When Y₂Sc₄AlGaN₈ (space group Cmmm) is calculated with DFT (LDA) (remark: doubtful: it includes the strain energy of another functional's geometry), the formation energy from the elements is -1.8 eV atom⁻¹. We ran r²SCAN+U on Lu₂Mn₁₃O₁₆ (space group C2/m) and found that its theoretical density is 6.12 g cm⁻³ and its formation energy ΔEcp relative to the most competing phases is 45 meV/atom. When CsCu₂F₆ (space group I4₁/amd) is calculated with DFT (PBE), the magnetic moment per atom is 0.0 Bohr magnetons per atom. When Rh2CoGa (space group Fm-3m) (double counting: fixed, kelvin: 1200) is calculated with PBEsol+DMFT at 1200 K with a fixed double counting, the magnetic-ion contribution to the states at the poorer edge of the DMFT gap (0 if there is no gap or a wide band sets it) is 0.0 %.